Formula  Space group  Functional  Result
trigonal Sr4Ta2O9  P-3c1, trigonal  DFT-r2SCAN  cell volume 458.1 Å³; number of formula units Z 2; volume per atom 15.27 Å³
Ir2Au2Ga3Si3  Pm  DFT (LDA)  cell volume 158.7 Å³; number of atoms in the cell 10
monoclinic Mo4Ir5Ge  P2_1/c, monoclinic  DFT-r2SCAN  cell volume (Z = 8) 1190 Å³; volume per atom 14.88 Å³
Al2PAs  P3m1  DFT-PBEsol  cell volume 86.81 Å³; number of formula units Z 1